First-principles data

In2AlAs3 (P63mc, No. 186) by HISS => calculated band-gap energy 1.35 eV
monoclinic ZrO2 (P21/c), Ga on Zr's site next to Sc on Zr's site by DFT-HSE06 => E_bind (positive if bound) for (Ga_Zr–Sc_Zr)[−2] formed from Ga_Zr[−1] + Sc_Zr[−1] -0.09 eV
CdIn4I6 (P4/mnc) by r2SCAN+rVV10 => principal component of the electric field gradient at the cadmium site -6.71 ×10²¹ V/m², Cd-site field-gradient asymmetry parameter 0.00, principal component of the electric field gradient at the indium site 1.57 ×10²¹ V/m², In-site field-gradient asymmetry parameter 0.68, magnitude of the In quadrupole coupling constant 29.4 MHz, highest NQR transition frequency for In 4.71 MHz
Ti4Nb4Mo (I4/mmm, No. 139) by DFT-r2SCAN => resistivity × MFP, worst axis 16.1 ×10⁻¹⁶ Ω m²